Simulation summary

compound, symmetry, case, functional, remark, result
langasite-type La3Ga5ZrO14, -, hole carriers, HSE06+SOC, -, thermopower S with 1e+18 carriers/cm³ at 600 K 794 μV/K; thermopower S with 1e+19 carriers/cm³ at 600 K 596 μV/K; thermopower S with 1e+20 carriers/cm³ at 600 K 397 μV/K; thermopower S with 1e+21 carriers/cm³ at 600 K 200 μV/K
K2SO4, Pnma, electrons, r²SCAN+SOC, -, thermopower S with 1e+18 carriers/cm³ at 600 K -498 μV/K; thermopower S with 1e+19 carriers/cm³ at 600 K -303 μV/K; thermopower S with 1e+20 carriers/cm³ at 600 K -127 μV/K
M'-TbTaO4, -, negative charge carriers (e⁻), HSE06, -, thermopower S with 1e+18 carriers/cm³ at 600 K -711 μV/K; thermopower S with 1e+19 carriers/cm³ at 600 K -513 μV/K; thermopower S with 1e+20 carriers/cm³ at 600 K -317 μV/K; thermopower S with 1e+21 carriers/cm³ at 600 K -138 μV/K
Sr4Sn4O11, Pm, holes, HSE06+SOC, -, thermopower S with 1e+18 carriers/cm³ at 600 K 574 μV/K; thermopower S with 1e+19 carriers/cm³ at 600 K 418 μV/K; thermopower S with 1e+20 carriers/cm³ at 600 K 226 μV/K; thermopower S with 1e+21 carriers/cm³ at 600 K 61 μV/K
Ag2 O11 Te4, "P-1, No. 2", negative charge carriers (e⁻), r²SCAN+SOC, -, thermopower S with 1e+18 carriers/cm³ at 600 K -637 μV/K; thermopower S with 1e+19 carriers/cm³ at 600 K -440 μV/K; thermopower S with 1e+20 carriers/cm³ at 600 K -252 μV/K; thermopower S with 1e+21 carriers/cm³ at 600 K -87 μV/K
Ni2In-type CaF2, P63/mmc, electrons, r²SCAN+SOC, -, thermopower S with 1e+18 carriers/cm³ at 600 K -535 μV/K; thermopower S with 1e+19 carriers/cm³ at 600 K -338 μV/K; thermopower S with 1e+20 carriers/cm³ at 600 K -156 μV/K; thermopower S with 1e+21 carriers/cm³ at 600 K -45 μV/K
Ga2 Ge1 O5, "Cmcm, No. 63", hole carriers, HSE06+SOC, -, thermopower S with 1e+18 carriers/cm³ at 600 K 747 μV/K; thermopower S with 1e+19 carriers/cm³ at 600 K 549 μV/K; thermopower S with 1e+20 carriers/cm³ at 600 K 352 μV/K; thermopower S with 1e+21 carriers/cm³ at 600 K 171 μV/K
La2 Mo2 O9, "P1, No. 1", hole carriers, HSE06+SOC, "The holes are so heavy that they may hop rather than move in bands, which the calculation assumes", thermopower S with 1e+18 carriers/cm³ at 600 K 794 μV/K; thermopower S with 1e+19 carriers/cm³ at 600 K 596 μV/K; thermopower S with 1e+20 carriers/cm³ at 600 K 397 μV/K; thermopower S with 1e+21 carriers/cm³ at 600 K 198 μV/K
Be2 P4 Si1 Sn1, "I-4, No. 82", hole carriers, HSE06+SOC, -, thermopower S with 1e+18 carriers/cm³ at 600 K 573 μV/K; thermopower S with 1e+19 carriers/cm³ at 600 K 377 μV/K; thermopower S with 1e+20 carriers/cm³ at 600 K 200 μV/K; thermopower S with 1e+21 carriers/cm³ at 600 K 82 μV/K
Al1 B1 Be1, "F-43m, No. 216", negative charge carriers (e⁻), r²SCAN+SOC, "The undoped crystal's own electrons and holes change the coefficient by 10 μV/K or more up to 10¹⁹ per cm³ at 300 K, up to 10²⁰ at 600 K and up to 10²⁰ at 900 K, and the second set's often at heavier doping and lower temperature too. Those values, of which some even have their sign reversed, hang on the gap, and on giving electrons and holes the same relaxation time. r2SCAN can close a real gap. HSE06 gives these bands a gap of 0.24 eV", thermopower S with 1e+18 carriers/cm³ at 600 K 19 μV/K; thermopower S with 1e+19 carriers/cm³ at 600 K 5 μV/K; thermopower S with 1e+20 carriers/cm³ at 600 K -88 μV/K; thermopower S with 1e+21 carriers/cm³ at 600 K -48 μV/K
rhombohedral Sb2Se3, -, hole carriers, HSE06+SOC, -, thermopower S with 1e+18 carriers/cm³ at 600 K 143 μV/K; thermopower S with 1e+19 carriers/cm³ at 600 K 263 μV/K; thermopower S with 1e+20 carriers/cm³ at 600 K 182 μV/K
scheelite-type NdAsO4, -, hole carriers, HSE06, -, thermopower S with 1e+18 carriers/cm³ at 600 K 844 μV/K; thermopower S with 1e+19 carriers/cm³ at 600 K 646 μV/K; thermopower S with 1e+20 carriers/cm³ at 600 K 448 μV/K; thermopower S with 1e+21 carriers/cm³ at 600 K 253 μV/K
Rb2PtTe2, Immm, holes, r²SCAN+SOC, "The undoped crystal's own electrons and holes change the coefficient by 10 μV/K or more up to 10¹⁹ per cm³ at 900 K, and the second set's often at heavier doping and lower temperature too. Those values hang on the gap, and on giving electrons and holes the same relaxation time. r2SCAN usually makes a gap too narrow. HSE06 gives these bands a gap of 1.57 eV", thermopower S with 1e+18 carriers/cm³ at 600 K 776 μV/K; thermopower S with 1e+19 carriers/cm³ at 600 K 578 μV/K; thermopower S with 1e+20 carriers/cm³ at 600 K 379 μV/K; thermopower S with 1e+21 carriers/cm³ at 600 K 182 μV/K
Ba3 S1 Se2, "Immm, No. 71", negative charge carriers (e⁻), r²SCAN+SOC, -, thermopower S with 1e+18 carriers/cm³ at 600 K -589 μV/K; thermopower S with 1e+19 carriers/cm³ at 600 K -391 μV/K; thermopower S with 1e+20 carriers/cm³ at 600 K -201 μV/K; thermopower S with 1e+21 carriers/cm³ at 600 K -63 μV/K
Ag2 Mg1 Si1 Te4, "I-42m, No. 121", negative charge carriers (e⁻), HSE06+SOC, -, thermopower S with 1e+18 carriers/cm³ at 600 K -446 μV/K; thermopower S with 1e+19 carriers/cm³ at 600 K -270 μV/K; thermopower S with 1e+20 carriers/cm³ at 600 K -150 μV/K; thermopower S with 1e+21 carriers/cm³ at 600 K -66 μV/K
Se, C2221, holes, HSE06+SOC, -, thermopower S with 1e+18 carriers/cm³ at 600 K 704 μV/K; thermopower S with 1e+19 carriers/cm³ at 600 K 507 μV/K; thermopower S with 1e+20 carriers/cm³ at 600 K 319 μV/K; thermopower S with 1e+21 carriers/cm³ at 600 K 160 μV/K
As3 In4 P1, "Pmm2, No. 25", hole carriers, r²SCAN+SOC, "The undoped crystal's own electrons and holes change the coefficient by 10 μV/K or more up to 10¹⁸ per cm³ at 600 K and up to 10¹⁹ at 900 K, and the second set's often at heavier doping and lower temperature too. Those values, of which some even have their sign reversed, hang on the gap, and on giving electrons and holes the same relaxation time. r2SCAN usually makes a gap too narrow. HSE06 gives these bands a gap of 0.59 eV", thermopower S with 1e+19 carriers/cm³ at 600 K 364 μV/K; thermopower S with 1e+20 carriers/cm³ at 600 K 196 μV/K; thermopower S with 1e+21 carriers/cm³ at 600 K 77 μV/K
GaGeAsS, P3m1, electrons, r²SCAN+SOC, "The undoped crystal's own electrons and holes change the coefficient by 10 μV/K or more up to 10¹⁸ per cm³ at 900 K, and the second set's often at heavier doping and lower temperature too. Those values hang on the gap, and on giving electrons and holes the same relaxation time. r2SCAN usually makes a gap too narrow. HSE06 gives these bands a gap of 1.50 eV", thermopower S with 1e+18 carriers/cm³ at 600 K -625 μV/K; thermopower S with 1e+19 carriers/cm³ at 600 K -428 μV/K; thermopower S with 1e+20 carriers/cm³ at 600 K -242 μV/K; thermopower S with 1e+21 carriers/cm³ at 600 K -96 μV/K
B36 C1 Ca3 Si9, "R3m, No. 160", negative charge carriers (e⁻), HSE06+SOC, -, thermopower S with 1e+18 carriers/cm³ at 600 K -551 μV/K; thermopower S with 1e+19 carriers/cm³ at 600 K -353 μV/K; thermopower S with 1e+20 carriers/cm³ at 600 K -164 μV/K; thermopower S with 1e+21 carriers/cm³ at 600 K -49 μV/K
Ba2 O1 P2 Zn2, "C2/m, No. 12", hole carriers, HSE06+SOC, -, thermopower S with 1e+18 carriers/cm³ at 600 K 680 μV/K; thermopower S with 1e+19 carriers/cm³ at 600 K 483 μV/K; thermopower S with 1e+20 carriers/cm³ at 600 K 294 μV/K; thermopower S with 1e+21 carriers/cm³ at 600 K 119 μV/K
Ba4 O1 P1 Sb1, "I4mm, No. 107", negative charge carriers (e⁻), HSE06+SOC, -, thermopower S with 1e+18 carriers/cm³ at 600 K -445 μV/K; thermopower S with 1e+19 carriers/cm³ at 600 K -253 μV/K; thermopower S with 1e+20 carriers/cm³ at 600 K -95 μV/K
As1 Ce1 F1 O4, "Pnma, No. 62", hole carriers, HSE06+SOC, -, thermopower S with 1e+18 carriers/cm³ at 600 K 721 μV/K; thermopower S with 1e+19 carriers/cm³ at 600 K 523 μV/K; thermopower S with 1e+20 carriers/cm³ at 600 K 327 μV/K; thermopower S with 1e+21 carriers/cm³ at 600 K 148 μV/K